Simulation summary

Within r2SCAN meta-GGA, NaHfO₅As (C2/c) is found to have a mean Na Bader volume of 9.0 Å^3, a mean Hf Bader volume of 10.0 Å^3, a mean As Bader volume of 7.6 Å^3 and a mean O Bader volume of 16.1 Å^3.
Tc₃Se₄F (P-1) was studied in r²SCAN+rVV10, where its mean Tc Bader volume equals 13.2 Å^3, its mean Se Bader volume equals 25.8 Å^3 and its mean F Bader volume equals 15.7 Å^3.
Within r2SCAN meta-GGA, SnFeLa₄ (P-1) is found to have a mean La Bader volume of 29.9 Å^3, a mean Fe Bader volume of 24.8 Å^3 and a mean Sn Bader volume of 43.8 Å^3.
Within r2SCAN meta-GGA, PtCdSr₃O₆ (R-3c) is found to have a mean Sr Bader volume of 16.1 Å^3, a mean Cd Bader volume of 15.9 Å^3, a mean Pt Bader volume of 11.9 Å^3 and a mean O Bader volume of 13.4 Å^3.
Within r2SCAN meta-GGA, Ba6Rh5O16 (Cmce) is found to have a mean Ba Bader volume of 23.0 Å^3, a mean Rh Bader volume of 10.5 Å^3 and a mean O Bader volume of 12.9 Å^3.
Pd₅ScCa₄ (P4/mmm) was studied in r2SCAN meta-GGA, where its mean Ca Bader volume equals 13.5 Å^3, its mean Sc Bader volume equals 11.1 Å^3 and its mean Pd Bader volume equals 28.5 Å^3.
Within r2SCAN meta-GGA, La2MgRhO6 (P21/c) is found to have a mean La Bader volume of 17.5 Å^3, a mean Mg Bader volume of 4.4 Å^3, a mean Rh Bader volume of 10.5 Å^3 and a mean O Bader volume of 12.2 Å^3.
Within r2SCAN meta-GGA, Ga₂Ni₂Mn (P-3m1) is found to have a mean Mn Bader volume of 12.0 Å^3, a mean Ni Bader volume of 13.6 Å^3 and a mean Ga Bader volume of 14.8 Å^3.